crystal, space group, functional, remark, BaO–BaTe mixing energy (Fm-3m endmembers as reference) [meV per atom]
Ba4TeO3, Pm-3m, PET-MAD-S 1.6 (machine-learned potential), doubtful: the cell and its end members may not have kept one structure, 547.4